When Ni2 Pd1 Sc3 (P4/mmm) is calculated with PBEsol, the unit cell volume (6 atoms) is 95.73 Å³ and the volume per atom is 15.95 Å³.

When Ga3 In3 P4 Sb2 (P3m1) is calculated with PET-OMat-S (machine-learned potential), the volume of the unit cell (Z = 1) is 319.6 Å³.